Simulation summary

Formula  Symmetry  Method  Remark  Result
orthorhombic YAl₂N₃  Pmmm, orthorhombic  PET-OMat-S (machine-learned potential)  -  cell volume V 130.5 Å³; number of formula units Z 2
orthorhombic Co₆Al₅Si  Cmmm, orthorhombic  DFT (r2SCAN)  -  cell volume V 268.8 Å³; number of formula units Z 2
TiV5Sb2  P-4m2  optB86b-vdW  -  unit cell volume (Z = 1) 121.5 Å³; volume per atom 15.19 Å³
orthorhombic manganese(II) oxide  Pmn2₁, orthorhombic  r2SCAN+U  -  unit cell volume 216.6 Å³; number of formula units Z 8; volume per atom 13.54 Å³
WMoB2  I41md  DFT (LDA)  -  unit cell volume 160.5 Å³; number of atoms in the cell 16; volume per atom 10.03 Å³
orthorhombic GdY₂PdPt₂In₃  Amm2, orthorhombic  DFT (r2SCAN)  -  cell volume V 392.0 Å³; number of formula units Z 2
cubic RuPtGa₂  Fm3̄m, cubic  vdW-DF-C09  -  cell volume (16 atoms) 226.4 Å³
monoclinic N₂H₂O₂  C2/c, monoclinic  rev-vdW-DF2  -  volume of the unit cell (Z = 4) 222.0 Å³; volume per atom 9.250 Å³
Sn2HfGeAs4  Cm  PET-MAD-S 1.6 (machine-learned potential)  -  volume of the unit cell 471.8 Å³; number of atoms in the cell 16; volume per atom 29.49 Å³
orthorhombic Ba₂LuMn₄O₈  Cmmm, orthorhombic  PBE+U  -  volume of the unit cell (30 atoms) 442.8 Å³
cubic LaV₂Al₂₀  Fd3̄m, cubic  DFT-PBE  -  volume of the unit cell 3110 Å³; number of atoms in the cell 184; volume per atom 16.90 Å³
orthorhombic CeIn₂  Imma, orthorhombic  DFT (r2SCAN)  -  unit cell volume (12 atoms) 333.2 Å³; volume per atom 27.77 Å³
hexagonal LaIrCu  P6̄m2, hexagonal  BLYP  -  cell volume 67.81 Å³; number of atoms in the cell 3
Si2GeN4  P21/m  revPBE+D3(BJ)  -  cell volume V 153.7 Å³; number of formula units Z 2; volume per atom 10.98 Å³
monoclinic Hf₂Zr₃Fe₂  C2/m, monoclinic  DFT (r2SCAN)  -  volume of the unit cell (Z = 2) 271.0 Å³
Tb2Cu(SO4)2(TeO3)2  P-1  r2SCAN+U  -  unit cell volume (Z = 1) 281.8 Å³; volume per atom 13.42 Å³
tetragonal NaMgAsO₄  I4̄, tetragonal  DFT (LDA)  -  cell volume V 204.8 Å³; number of atoms in the cell 14; volume per atom 14.63 Å³
tetragonal MgZr₃Co₂  P4/mmm, tetragonal  EAM (force field)  -  unit-cell volume 108.6 Å³; number of formula units Z 1; volume per atom 18.11 Å³
rhombohedral Ta₄W  R3̄m, rhombohedral  hybrid DFT (HSE06)  -  cell volume V (hexagonal axes, Z = 3) 263.3 Å³; volume per atom 17.55 Å³
Zr2TiSe6  P-31m  rev-vdW-DF2  -  volume of the unit cell (9 atoms) 215.2 Å³
monoclinic Ti₂Fe₃S₄  Cm, monoclinic  DFT (r2SCAN)  doubtful  cell volume (Z = 2) 282.7 Å³
rhombohedral ordered Cd₀.₈Hg₀.₂S₀.₂Te₀.₈  R3m, rhombohedral  Stillinger-Weber (force field)  -  unit cell volume (hexagonal axes) 958.2 Å³; number of atoms in the cell 30
trigonal HgZnS₂  P3m1, trigonal  PET-OMat-S (machine-learned potential)  -  unit cell volume 93.68 Å³; number of formula units Z 1; volume per atom 23.42 Å³
monoclinic Hf₄Ti₄NiPd₃  Pm, monoclinic  r2SCAN+rVV10  -  volume of the unit cell 212.1 Å³; number of formula units Z 1
monoclinic Cu₂HgSnSTe₃  Cm, monoclinic  PET-OMat-S (machine-learned potential)  -  cell volume 457.5 Å³; number of formula units Z 2; volume per atom 28.59 Å³
hexagonal SrCuScF₆  P6̄2m, hexagonal  DFT (r2SCAN)  -  cell volume V 226.3 Å³; number of formula units Z 2; volume per atom 12.57 Å³
cesium silver bismuth chloride double perovskite  -  r2SCAN0  -  volume of the conventional unit cell 1261 Å³; number of atoms in the cell 40
Janus PtSSe  -  PBE+D3(BJ)  -  conventional cell volume 55.06 Å³; number of formula units Z 1
cubic AuCuIn  F4̄3m, cubic  RPBE  -  cell volume (Z = 4) 256.0 Å³
orthorhombic tantalum pentoxide  Cmmm, orthorhombic  MACE-MPA-0+D3(BJ) (machine-learned potential)  -  conventional cell volume 196.7 Å³; number of formula units Z 2; volume per atom 14.05 Å³
triclinic Ba₂MoN₃  P1̄, triclinic  DFT (r2SCAN)  -  cell volume (12 atoms) 234.7 Å³
cubic Zn₂PbO₄  Fd3̄m, cubic  DFT-PBEsol  -  volume of the conventional unit cell 679.9 Å³; number of atoms in the cell 56